Simulation summary

When RhNi2Ca4C5 (No. 12) is calculated with r2SCAN, the elastic constant (C46) is 1.9 GPa.
We ran r2SCAN on ordered BaIn2.5Al1.5 (No. 115) and found that its elastic constant (C11) is 68.6 GPa, its elastic constant (C12) is 35.3 GPa, its elastic constant (C13) is 27.9 GPa, its elastic constant (C33) is 92.1 GPa and its elastic constant (C66) is 26.9 GPa.
When C12H16N4Na (No. 15) is calculated with r2SCAN+rVV10, the elastic constant (C44) is 6.2 GPa, the elastic constant (C55) is 8.2 GPa, the elastic constant (C66) is 7.5 GPa, the elastic constant (C15) is -2.7 GPa, the elastic constant (C25) is -6.0 GPa and the elastic constant (C35) is 0.0 GPa.
When BaLaON (R3m) is calculated with r2SCAN, the elastic constant (C11) is 149 GPa, the elastic constant (C12) is 77.4 GPa, the elastic constant (C13) is 57.7 GPa, the elastic constant (C33) is 159 GPa, the elastic constant (C44) is 15.6 GPa and the elastic constant (C14) is -20.0 GPa.
We ran r2SCAN on Cu4PdTi (No. 216) and found that its elastic constant (C11) is 270 GPa, its elastic constant (C12) is 123 GPa and its elastic constant (C44) is 68.9 GPa.
We ran r2SCAN on Pd4Cu3Ge (I4/mmm) (remark: elastically unstable) and found that its elastic constant (C11) is 283 GPa, its elastic constant (C12) is 85.3 GPa, its elastic constant (C13) is 152 GPa, its elastic constant (C33) is 229 GPa, its elastic constant (C44) is 78.9 GPa and its elastic constant (C66) is -5.6 GPa.
When Ti4GeAsN2 (No. 187) is calculated with r2SCAN, the elastic constant (C11) is 280 GPa, the elastic constant (C12) is 117 GPa, the elastic constant (C13) is 130 GPa, the elastic constant (C33) is 336 GPa and the elastic constant (C44) is 142 GPa.
We ran r2SCAN on GaV4Ge (No. 123) and found that its elastic constant (C11) is 221 GPa, its elastic constant (C12) is 101 GPa, its elastic constant (C13) is 70.2 GPa, its elastic constant (C33) is 265 GPa, its elastic constant (C44) is 109 GPa and its elastic constant (C66) is 107 GPa.
We ran r2SCAN on LiAgAl2Se4 (I-4) and found that its elastic constant (C16) is -0.7 GPa.
We ran r2SCAN on Co3B (Cmcm) and found that its elastic constant (C11) is 311 GPa, its elastic constant (C12) is 194 GPa, its elastic constant (C13) is 172 GPa, its elastic constant (C22) is 380 GPa, its elastic constant (C23) is 202 GPa and its elastic constant (C33) is 385 GPa.
When Pt6Y2Si (No. 166) is calculated with r2SCAN, the elastic constant (C11) is 292 GPa, the elastic constant (C12) is 122 GPa, the elastic constant (C13) is 142 GPa, the elastic constant (C33) is 254 GPa, the elastic constant (C44) is 49.7 GPa and the elastic constant (C14) is 2.9 GPa.
When monoclinic Mo3Eu2O12 is calculated with r2SCAN, the elastic constant (C44) is 29.8 GPa, the elastic constant (C55) is 31.8 GPa, the elastic constant (C66) is 33.4 GPa, the elastic constant (C15) is -8.7 GPa, the elastic constant (C25) is -3.8 GPa and the elastic constant (C35) is 10.8 GPa.